DFT results

GaTlF6 [R-3] was studied in G0W0+BSE, where its binding energy of the lowest zero-momentum exciton equals 0.999 eV, its first bright exciton energy E_X equals 5.247 eV and its refractive index n at 589 nm with electron-hole interaction equals 1.636.
When YVO4 (zircon type, I41/amd) at ambient pressure is measured, the refractive index is 1.98 (at 589 nm, synthetic). scheelite-type YVO4 [I41/a] (at 1.5 GPa) was studied in HSE06+BSE, where its binding energy of the lowest zero-momentum exciton equals 1.022 eV, its first bright exciton energy E_X equals 3.833 eV and its refractive index n at 589 nm with electron-hole interaction equals 2.260.